crystal  space group  functional  plasma frequency ω_p [eV]  rms band velocity at the Fermi level [×10⁵ m/s]  resistivity–mean free path product (ρλ) [×10⁻¹⁶ Ω m²]  ω_p,min [eV]  ω_p,max [eV]  resistivity scaling figure of merit ρλ for the best axis [×10⁻¹⁶ Ω m²]
InZn3Pt4Ca2  #115  r²SCAN  4.56  6.92  17.0  4.28  4.69  15.9
Al4In3AgBa2  #115  r²SCAN  3.57  6.04  25.0  2.35  4.05  20.1
Co16VY2  #160  r²SCAN  2.52  1.79  19.4  2.50  2.53  18.4
SrLa2Ni2  P4/mbm  r²SCAN  2.67  2.76  21.1  2.59  2.82  18.8